Rb2CrSe3 [Cmcm] was studied in r²SCAN+rVV10, where its electrons per atom (filled shells, Rb 4p) equals 6.0, its band centre from the Fermi level (filled shells, Rb 4p) equals -11.28 eV, its electrons per atom (filled shells, Cr 3d) equals 4.8, its band centre from the Fermi level (filled shells, Cr 3d) equals -2.44 eV, its electrons per atom (filled shells, Se 4p) equals 4.8 and its band centre from the Fermi level (filled shells, Se 4p) equals -2.37 eV.
Within DFT (r2SCAN), SrPd3O4 [Pm-3n] is found to have an electrons per atom (filled shells, Pd 4d) of 8.6, a band centre from the Fermi level (filled shells, Pd 4d) of -2.91 eV, an electrons per atom (filled shells, O 2p) of 5.0 and a band centre from the Fermi level (filled shells, O 2p) of -4.42 eV.
Within DFT (r2SCAN), Ga$_{4}$NiMnSc$_{2}$ [Amm2] is found to have an electrons per atom (filled shells, Sc 3d) of 1.9, a band centre from the Fermi level (filled shells, Sc 3d) of -1.95 eV, an electrons per atom (filled shells, Mn 3d) of 5.6, a band centre from the Fermi level (filled shells, Mn 3d) of -2.94 eV, an electrons per atom (filled shells, Ni 3d) of 8.9 and a band centre from the Fermi level (filled shells, Ni 3d) of -2.02 eV.
MgSO$_{3}$ [R$\bar{3}$] was studied in DFT (r2SCAN), where its electrons per atom (filled shells, S 3p) equals 2.1, its band centre from the valence band top (filled shells, S 3p) equals -5.36 eV, its electrons per atom (filled shells, O 2p) equals 5.1 and its band centre from the valence band top (filled shells, O 2p) equals -3.81 eV.
Al$_{3}$Ag$_{2}$NiZr$_{2}$Hf [Amm2] was studied in DFT (r2SCAN), where its electrons per atom (filled shells, Hf 5d) equals 3.0, its band centre from the Fermi level (filled shells, Hf 5d) equals -2.13 eV, its electrons per atom (filled shells, Zr 4d) equals 3.1, its band centre from the Fermi level (filled shells, Zr 4d) equals -1.89 eV, its electrons per atom (filled shells, Ni 3d) equals 8.8 and its band centre from the Fermi level (filled shells, Ni 3d) equals -2.52 eV.
CrBaSbO$_{6}$ [P312] was studied in r²SCAN+U, where its electrons per atom (filled shells, Ba 5p) equals 5.9, its band centre from the valence band top (filled shells, Ba 5p) equals -10.43 eV, its electrons per atom (filled shells, Cr 3d) equals 3.8, its band centre from the valence band top (filled shells, Cr 3d) equals -3.48 eV, its electrons per atom (filled shells, Sb 5s) equals 0.7 and its band centre from the valence band top (filled shells, Sb 5s) equals -7.57 eV.
InZnSc$_{2}$ [P4/mmm] was studied in DFT (r2SCAN), where its electrons per atom (filled shells, In 5p) equals 2.6 and its band centre from the Fermi level (filled shells, In 5p) equals -2.56 eV.
Within DFT (r2SCAN), BiAgPd$_{2}$ [P4/mmm] is found to have an electrons per atom (filled shells, Bi 6p) of 3.1 and a band centre from the Fermi level (filled shells, Bi 6p) of -3.97 eV.